{"compound": "Cu2ScSi2", "space_group": "I4/mmm", "method": "r²SCAN", "ωp,mid/ωp,max (principal values)": 1, "solar-weighted absorptance of a planar surface [%]": 45, "visible light transmission (VLT) at 10 nm film thickness [%]": 24, "quasi-static Q_LSPR (−ε1/ε2) at 633 nm": 0.00, "reflectance at 633 nm [%]": 54, "difference in %R between polarizations (λ = 633 nm) [points]": 5}